Simulation summary

compound	symmetry	system	theory	remark	result
Pd4In3Al	R3	-	DFT-r2SCAN	-	plasma frequency 5.00 eV; r.m.s. Fermi speed 7.27 ×10⁵ m/s; resistivity–mean free path product (ρλ) 15.0 ×10⁻¹⁶ Ω m²; lowest Drude plasma frequency 5.00 eV; largest principal value of ω_p 5.01 eV; ρλ along the most favorable axis 14.9 ×10⁻¹⁶ Ω m²
RbTaI₆	F4̄3m	-	r2SCAN+rVV10	-	K/μ 2.39; P-wave velocity V_P 1.96 km s⁻¹; transverse acoustic velocity 1.02 km s⁻¹; Debye velocity 1.14 km s⁻¹; Debye temperature 95 K; minimum lattice thermal conductivity κ_min 0.18 W m-1 K-1
InₓAl₁₋ₓAs (x = 0.5)/InₓAl₁₋ₓP (x = 0.8125) interface, (001) orientation, at the in-plane lattice constant of InP	-	-	HSE06 + spin-orbit coupling	-	conduction band offset of the second layer with respect to the first layer 0.025 eV; valence band offset of the first layer with respect to the second layer 0.221 eV; calculated bandgap of the first layer 1.429 eV; calculated bandgap of the second layer 1.676 eV
C₈H₁₃ClN₄O₃	C2	-	r2SCAN+rVV10	-	formation energy per atom -0.41 eV/atom
Ti5Nb5Sb6	Amm2	-	DFT-r2SCAN	-	volume per atom 19.1 Å3/atom
Y₂ZnRhO₆	P2₁/c	-	DFT-r2SCAN	-	number of electrons in occupied 2p states per O atom 5.0; barycentre of the filled part of the O 2p band referenced to the valence band edge E_v -3.25 eV
Ba₃PtAs	P2₁/c	-	r2SCAN+rVV10	-	saturation magnetization 0.043 T; spin polarisation at the Fermi level 52 %
Y5Mo2O12	C2/m	Y 3d core level, reference: yttrium, in space group 194	DFT-r2SCAN	-	binding energy relative to the valence band maximum 156.94 eV; core-level shift 1.14 eV; ΔBE (initial-state contribution) -1.13 eV; final-state part of the XPS binding energy shift 2.28 eV
Cs₃Mo₂O₇Br	P6₃/mmc	-	DFT-r2SCAN	-	bulk modulus 24 GPa
YPd₂Al	P6₃/mmc	at a pressure of 3 GPa	HSE12	without LO-TO splitting	highest-frequency Γ mode without LO–TO splitting 294 cm⁻¹
TbGa₃	Pm3̄m	-	DFT-r2SCAN	-	average Bader charge of Tb 1.32 e; average Bader charge of Ga -0.44 e
Cd2InPN4	Pmn21	on the lattice of Mg2InPN4	DFT-r2SCAN	-	minimum optical phonon frequency ω_min at the Γ point (imaginary modes negative) 61.72 cm⁻¹
vacancy-ordered double perovskite cesium tellurium iodide	-	substitutional Sr impurity at the Cs site	r2SCAN+rVV10 with HSE06 band edges	further charges may be stable	charge-state transition level (0/1+) referenced to the VBM 1.40 eV; charge-state transition level (0/1+) under the CBM 0.37 eV
Cs₂Mn₃InF₁₂	R3̄m	-	r2SCAN+U	-	formation energy per atom -2.97 eV/atom
K3VO4	I-42m	-	DFT-r2SCAN	-	stiffness coefficient c11 53.2 GPa; stiffness coefficient c12 27.7 GPa; stiffness coefficient c13 33.6 GPa; stiffness coefficient c33 44.8 GPa; stiffness coefficient c44 11.3 GPa; stiffness coefficient c66 7.7 GPa
BaMgB₂O₅	C2	-	SevenNet-0+D3(BJ) (machine-learned potential)	-	formation energy per atom -2.79 eV/atom
Ir₂PtZn₄	Cmmm	-	DFT-PBEsol	-	room-temperature resistivity 13.2 μΩ cm
Ta₃AsTe₃	P6₃/m	-	DFT-r2SCAN	-	5d-projected local density of states at the Fermi level per eV per tantalum atom 0.43; 4s-projected local density of states at the Fermi level per eV per arsenic atom 0.003; 4p-projected local density of states at the Fermi level per eV per arsenic atom 0.093; 5s-projected local density of states at the Fermi level per eV per tellurium atom 0.003; 5p-projected local density of states at the Fermi level per eV per tellurium atom 0.072
Hf₄NiPd	P4/mcc	-	DFT-r2SCAN	-	5d-projected local density of states at the Fermi level per eV per hafnium atom 0.72; 3d-projected local density of states at the Fermi level per eV per nickel atom 0.40; 4d-projected local density of states at the Fermi level per eV per palladium atom 0.086
ordered Hg₀.₄Zn₀.₆S₀.₄Te₀.₆	R3m	biaxially strained by -1% in the (101̄0) plane	DFT-r2SCAN	-	minimum optical phonon frequency ω_min at the Γ point (imaginary modes negative) 17.60 cm⁻¹
ordered AlP₀.₆As₀.₄	C2	-	GFN1-xTB (tight binding)	-	minimum optical phonon frequency ω_min at the Γ point (imaginary modes negative) 103.2 cm⁻¹
RbNaPbCl₆	P312	-	r2SCAN + spin-orbit coupling	-	spin splitting of the valence band 22 meV; CB spin splitting 0.00 meV
HgTe	F-43m	(110) surface	r2SCAN+rVV10	-	specific surface energy 0.26 J/m²
film of P3̄m1 SrMg₂Bi₂(0001) on P4₁2₁2 SiO₂(101)	-	-	r2SCAN+rVV10	-	minimum interfacial distance 1.95 Å; interfacial dipole shift -2.65 eV
NbPtAl	F4̄3m	-	DFT-r2SCAN	-	crystallographic density D_x 9.48 g/cm3; energy above the lowest-energy combination of other phases 21 meV atom⁻¹; E_coh 6.02 eV/atom
Sr₂InSn	P2₁/m	-	DFT-r2SCAN	-	stiffness coefficient c11 63.3 GPa; stiffness coefficient c12 17.2 GPa; stiffness coefficient c13 18.9 GPa; stiffness coefficient c22 71.0 GPa; stiffness coefficient c23 18.9 GPa; stiffness coefficient c33 54.9 GPa
BaAgAs	P6₃/mmc	-	r2SCAN+rVV10	without LO-TO splitting	highest-frequency Γ mode without LO–TO splitting 165 cm⁻¹
Li3CaB6C6	P-31m	-	isotropic Eliashberg theory in r2SCAN	-	superconducting transition temperature from isotropic Eliashberg theory 30.3 K
orthorhombic SmVO₃	-	-	PBEsol+DMFT at 600 K, paramagnetic	4f moments left out; 4f levels left out	largest single-axis instantaneous local moment from dynamical mean-field theory 2.13 μB; maximum persistent local magnetic moment along one axis in the paramagnetic state (DMFT) 1.91 μB; PM-phase electronic gap within DMFT 0.83 eV
AgBSe₂	I4̄2d	-	r2SCAN+SOC	-	calculated band gap 2.11 eV
a-Zr₁₈.₁₈Al₁₈.₁₈O₆₃.₆₄	-	electrons trapped by the film itself	DFT-HSE06	this method missed its lab check; a learned potential made the glass	σ[ε_vert(-1→0) − E_VBM] over sites 0.20 eV; σ[ε_vert(-2→-1) − E_VBM] over sites 0.44 eV
Ba₄NiSbO₈	Cmmm	-	r2SCAN+U shifted to the HSE06 gap	-	long-wavelength refractive index 2.12; ε_∞ 4.49; real part of the complex refractive index at 589 nm 2.43; long-wavelength birefringence 0.236; refractive-index anisotropy at 589 nm 0.598; direct absorption edge (α = 1 μm⁻¹) 2.16 eV